First-principles data

formula	symmetry	case	method	result
monoclinic calcium metaniobate	C2/m	-	PBE	magnetic moment 0.00 μ_B/atom
tetragonal DyIrSi3	I4mm	-	r²SCAN	volumetric mass density 8.60 g/cm3; energy relative to the most stable decomposition products 3 meV/atom; density of states at the Fermi energy 0.25 per eV per atom
monoclinic CuB3S4	P21/m	-	PBE	volumetric mass density 3.12 g/cm3; energy relative to the most stable decomposition products 158 meV/atom; atomization energy per atom 4.53 eV atom⁻¹
HfNI	R-3m	sheet, 2 layers	r²SCAN	effective mass of electrons 0.66 m_e